Computed values

formula; space group; case; theory; result
diamond cubic Si; Fd-3m; interstitial F; DFT-HSE06; "M_tot (q = +1) 0 μ_B; M_tot (q = -1) 0 μ_B"
α-quartz SiO2; P3_221; S_O-Na_i complex; DFT-HSE06; "M_tot (q = 0) 1 μ_B; M_tot (q = -1) 0 μ_B"